Calculations on CdGa₂Te₂Cl₄ in P2/m with r²SCAN+rVV10 yield a unit-cell volume (9 atoms) of 254.3 Å³.

Calculations on PbZnSiSe4 in I-4 with r²SCAN yield a cell volume (14 atoms) of 406.7 Å³.

Calculations on Mn₂PtNi₅ in P4/mmm with AM05 yield a volume of the unit cell (8 atoms) of 91.30 Å³.

Calculations on GeBi₂Sb₂Se₇ in P3m1 with rev-vdW-DF2 yield a unit cell volume of 324.5 Å³ and a number of atoms in the cell of 12.

With GGA-PBE, we obtain for Heusler LiAg₂In a volume of the unit cell (16 atoms) of 294.9 Å³.

Calculations on SnS2 in I-42d with PET-OMat-S+D3(BJ) (machine-learned potential) (remark: doubtful: it relaxed to a cell whose proportions differ from the given one's by over 8%) yield a unit-cell volume of 316.2 Å³, a number of atoms in the cell of 12 and a volume per atom of 26.35 Å³.

Calculations on β-LiGaO₂ with HSE yield a unit cell volume (16 atoms) of 172.5 Å³ and a volume per atom of 10.78 Å³.

Calculations on orthorhombic ZnSb in Pbca with GGA-PBE yield a cell volume (Z = 8) of 409.0 Å³.